Calculated properties

Task: estimate the r2SCAN meta-GGA result for Cu<sub>3</sub>In<sub>2</sub>GaSe<sub>6</sub> (space group C2).
Answer: formation energy -0.56 eV/atom